First-principles data

Co₄Ga₃Ge (space group R3)
functional: r2SCAN+DMFT at 600 K with a fixed double counting
remark: with mostly assumed scattering
paramagnet's electronic thermal conductivity at 600 K by DMFT: 12.5 W/(m K)